Simulation summary

formula; space group; case; observed; method; remark; result
1T-TaSe2; P-3m1, No. 164; -; -; r2SCAN+rVV10; -; "vibrational entropy (50 K) 12.0 J/(mol K); vibrational entropy (100 K) 37.2 J/(mol K); vibrational entropy (200 K) 78.3 J/(mol K); vibrational entropy (298 K) 105.9 J/(mol K); vibrational entropy (600 K) 156.9 J/(mol K); vibrational entropy (1000 K) 194.7 J/(mol K)"
Fe-substituted Ag3Sn (2 of 18 Ag sites); -; -; -; r2SCAN; it fails the test of stability; "volume change on forming from the elements -4.99 %; heat of formation 0.0515 eV/atom; energy above competing phases 0.063 eV/atom"
Hf2CrPd9; P4/mmm, No. 123; -; -; r2SCAN; -; "energy above hull 0.0 meV/atom; cohesive energy 5.07 eV/atom; states at Fermi level 0.40 per eV per atom; unenhanced Sommerfeld coefficient 11.4 mJ/(mol K²); density 12.2 g/cm³; formation energy with spin-orbit coupling -0.643 eV/atom"
Ti3Si; Pm-3n, No. 223; -; -; PBEsol+DMFT; -; electronic heat capacity coefficient γ 17.348 mJ/(mol K²)
La4CoBiSb; Amm2, No. 38; -; -; PBEsol+DMFT; -; electronic heat capacity coefficient γ 13.055 mJ/(mol K²)
InAs; P42/mnm, No. 136; -; "InAs (F-43m): Grüneisen parameter 0.57 (high-temperature value, thermal expansion), standard entropy 18.1 cal/(mol K) (298 K); InAs (cubic, F-43m): heat capacity 48 J/(mol K) (273 K); InAs (zincblende, F-43m): linear thermal expansion coefficient 4.52 10⁻⁶/K (300 K)"; PBEsol; -; "lowest optical phonon at the zone centre (negative if imaginary) 14.39 cm⁻¹; mean linear thermal expansion coefficient at 300 K 4.262 10⁻⁶/K; mean Grüneisen parameter at 300 K 0.485; heat capacity at constant pressure at 300 K 47.74 J/(mol K); entropy at 298.15 K 79.82 J/(mol K)"
γ-MgAgSb; -; -; -; PBEsol; -; "heat capacity at constant pressure at 300 K 74.31 J/(mol K); entropy at 298.15 K 118.11 J/(mol K)"
glassy S60As22Ga18; -; -; -; r2SCAN+rVV10; a learned potential made the glass; "vibrational entropy at 300 K 3.86 k_B per atom; zero-point energy 38.9 meV/atom"
LaAu2Ga3; P6/mmm; -; -; r2SCAN; -; "energy above hull 104 meV/atom; cohesive energy 3.78 eV/atom; states at Fermi level 0.30 per eV per atom; unenhanced Sommerfeld coefficient 4.26 mJ/(mol K²); density 10.36 g/cm³; formation energy with spin-orbit coupling -0.577 eV/atom"
La2Ir3Ge5; Ibam, No. 72; -; -; r2SCAN, harmonic, at constant volume; -; harmonic heat capacity at 298 K by r2SCAN 238 J/(mol K)
BaZnH4; Pnma; -; -; r2SCAN, harmonic; -; "ratio of the lowest phonon gap's upper edge to its lower (1 if there is no gap) by r2SCAN 2.46; zero-point energy by r2SCAN 123.3 meV per atom; vibrational entropy at 298 K by r2SCAN 106.2 J/(mol K)"
TiV3Sn2Ge2; P3m1, No. 156; -; -; PBEsol+DMFT; -; electronic heat capacity coefficient γ 19.456 mJ/(mol K²)
melt-quenched amorphous Fe50Co31B10W9; -; -; -; r2SCAN; "a learned potential made the glass; some cells are partly ordered"; "vibrational entropy at 300 K 3.36 k_B per atom; zero-point energy 42.1 meV/atom"
NbCo5; Cmmm, No. 65; -; -; PBEsol+DMFT; -; electronic heat capacity coefficient γ 58.644 mJ/(mol K²)
Y6Ge2Se3S; C2/m; -; -; r2SCAN; -; "energy above hull 17 meV/atom; cohesive energy 5.42 eV/atom; states at Fermi level 0.27 per eV per atom; unenhanced Sommerfeld coefficient 7.7 mJ/(mol K²); density 5.42 g/cm³"
NbIr3; Pm-3m, No. 221; +2% uniaxial strain along [110]; -; PBEsol+DMFT; -; electronic heat capacity coefficient γ 3.636 mJ/(mol K²)